First-principles data

We ran r2SCAN on Sn3PtLa in P21/m, #11 and found that its calculated E_g is 0.00 eV.